{"formula": "juangodoyite Na2Cu(CO3)2", "xc": "r2SCAN", "convex hull distance ΔE_hull [meV per atom]": 0.0, "cohesion energy [eV atom⁻¹]": 5.07, "mass density [g/cm3]": 3.01, "measured": "density 2.984 g/cm³ (juangodoyite, powder, calculated from X-ray cell)"}
{"formula": "Lu2Hf2O7", "sg": "C2/m", "case": "mobile electrons", "xc": "HSE06 + SOC", "Seebeck coefficient (1e+18 cm⁻³ doping, 900 K) [μV/K]": -537, "Seebeck coefficient (1e+19 cm⁻³ doping, 900 K) [μV/K]": -340, "Seebeck coefficient (1e+20 cm⁻³ doping, 900 K) [μV/K]": -158}
{"formula": "TaWCo4", "sg": "Cmmm", "case": "keeping the TaWMo4 lattice", "xc": "PET-OMat-S (machine-learned potential)", "lowest ω_opt(Γ) (< 0 if imaginary) [cm-1]": 49.33}
{"formula": "FePt2Cu", "sg": "P4/mmm", "xc": "r2SCAN", "resistivity × MFP, worst axis [×10⁻¹⁶ Ω m²]": 29.7}
{"formula": "CsRbPtC2", "sg": "P3m1", "case": "(11-20) surface, 11.0 Å film", "xc": "HLE17", "E_vac − E_VBM [eV]": 2.7}
{"formula": "MnNi6Rh5", "sg": "Immm", "xc": "r2SCAN", "average net Bader charge per Mn atom [e]": 0.77, "average net Bader charge per Ni atom [e]": 0.10, "average net Bader charge per Rh atom [e]": -0.27}
{"formula": "Nb3C2", "sg": "R-3c", "xc": "PBEsol+DMFT", "maximum long-time d-shell magnetic moment in the paramagnetic phase [μ_B]": 0.081, "largest equal-time local magnetic moment of any d shell [μ_B]": 1.680, "quasiparticle mass enhancement": 1.081}
{"formula": "BiGa7Nb8O32", "sg": "Cm", "xc": "r²SCANh", "net spin moment [μB/atom]": 0.0}